DFT results

In₃Au₄Ca₂ (Cmce, #64) was studied in r²SCAN, where its mean Bader basin volume (Ca) equals 14.7 Å³, its mean Bader basin volume (Au) equals 27.8 Å³ and its mean Bader basin volume (In) equals 20.8 Å³.
Nb12In3Sb (Pmmm) was studied in r²SCAN, where its mean Bader basin volume (Nb) equals 17.7 Å³, its mean Bader basin volume (In) equals 20.7 Å³ and its mean Bader basin volume (Sb) equals 23.3 Å³.